Simulation summary

crystal, symmetry, case, functional, Em (3D) [eV]
YRhZn, Cmcm, "Rh migration by the interstitial mechanism, path: the easiest that leads in all three directions", r2SCAN on a learned potential's paths, 1.70
orthorhombic lead chloride, -, "lead vacancy (V_Pb) diffusion, ion charge: 2, path: the easiest that leads in all three directions", r2SCAN+rVV10 on a learned potential's paths, 1.36